Crystal, Symmetry, Method, Result
As2Cd3PRbZn, "Pmm2, No. 25", PBEsol, unit-cell volume (Z = 1) 195.0 Å³
NPtTi3, "Pmmm, No. 47", MACE-MPA-0 (machine-learned potential), cell volume V (Z = 1) 69.05 Å³
AlMoTi2, "I4/mmm, No. 139", r²SCAN, cell volume V 254.1 Å³; number of formula units Z 4; volume per atom 15.88 Å³
Zn3CdS2SeTe, Cm, PBEsol, volume of the conventional unit cell (32 atoms) 750.0 Å³
Cu2KSe2, "I4/mmm, No. 139", r2SCAN+rVV10, cell volume 208.8 Å³; number of atoms in the cell 10
Cu2IrZn, "I-4m2, No. 119", r²SCAN, unit cell volume (8 atoms) 101.4 Å³
Li3MgPt4Zn4, "Cm, No. 8", r2SCAN+SOC, conventional cell volume 333.4 Å³; number of formula units Z 2
Tl2Te3, I41md, r²SCAN, unit cell volume (20 atoms) 889.0 Å³
B7BrMn3O13, "F-43c, No. 219", r2SCAN+U, unit-cell volume 1849 Å³; number of formula units Z 8
AsIn3Te4Zn, "P1, No. 1", PET-OMAD-S (machine-learned potential), conventional cell volume 284.8 Å³; number of atoms in the cell 9
SeTe5Ti3, "R3, No. 146", HSE06+D3(BJ), unit cell volume (hexagonal axes) 644.1 Å³; number of atoms in the cell 27
Cs3FH2, "I4/mmm, No. 139", PBEsol, unit cell volume (Z = 2) 344.7 Å³